Within r2SCAN+rVV10, Cu(100) [Fm3̄m] covered by NbSi₂(0001) [P6₂22], coincidence cell 3 is found to have a work of separation of 3.19 J/m², a shortest distance across of 2.31 Å and a contact potential of -0.386 eV.
An Al substitutional on Sn (Al_Sn) in As4 Mg2 Si1 Sn1 (I4̄) was studied in r2SCAN+rVV10 with HSE06 band edges, where its transition level above valence band (0/-1) equals 0.04 eV and its transition level below conduction band (0/-1) equals 1.85 eV.
Br2 Hg1 K2 N2 O12 (Pnnm) was studied in DFT (r2SCAN) (remark: has imaginary modes), where its most imaginary phonon frequency equals -85 cm-1, its highest phonon frequency equals 1505 cm-1 and its highest longitudinal phonon frequency at gamma equals 1505 cm-1.
GaAlNAs (P2221) was studied in PET-OMAD-S (machine-learned potential), where its bulk modulus equals 105 GPa.
The (010) surface of KYb(BH4)4 (C2/c) (ending in 2 H over 2 H, half a plane of H, 2 B and 2 H, from the bulk band edges) was studied in DFT (r2SCAN), where its surface ionization energy equals 8.44 eV.
Within r2SCAN+rVV10 shifted to the HSE06 gap, I4 Tl2 Zn1 (P2₁) is found to have a refractive index at long wavelengths of 2.27, an electronic permittivity of 5.14, a refractive index at 589 nm of 2.39, a birefringence at long wavelengths of 0.057, a birefringence at 589 nm of 0.069 and a Abbe number of 13.
Ga1 La1 Se2 (Pm) (at a temperature of 600 K) was studied in r2SCAN+rVV10, where its cubic forces at classical thermal displacements percent of harmonic equals 24, its four phonon percent of heat carrying phonons scattering equals 10 and its tunnelling percent of conductivity equals 7.
Hf4 In3 Zr4 (Immm) was studied in DFT (r2SCAN), where its reflectance (450 nm) equals 49 %, its reflectance (550 nm) equals 52 %, its reflectance (633 nm) equals 55 % and its reflectance (650 nm) equals 56 %.
Within r2SCAN+rVV10, Ga1 In7 P8 (F4̄3m) is found to have a field gradient Vzz (Ga) of 0.00 ×10²¹ V/m².
Sc2PtSi (P21/m) was studied in DFT (r2SCAN), where its elastic constant (C46) equals 3.6 GPa.
Electrons as charge carriers in α-(UO₂)₂(C₂O₄)(OH)₂·2H₂O was studied in r2SCAN + SOC (remark: The electrons are so heavy that they may hop rather than move in bands, which the calculation assumes), where its Seebeck coefficient at 300 K (doping 1e+18 per cm³) equals -834 μV/K, its Seebeck coefficient at 300 K (doping 1e+19 per cm³) equals -636 μV/K, its Seebeck coefficient at 300 K (doping 1e+20 per cm³) equals -437 μV/K and its Seebeck coefficient at 300 K (doping 1e+21 per cm³) equals -234 μV/K.
Within DFT (r2SCAN), Co2 Dy1 Ge2 (I4/mmm) is found to have a reflectance (450 nm) of 43 %, a reflectance (550 nm) of 42 %, a reflectance (633 nm) of 45 % and a reflectance (650 nm) of 45 %.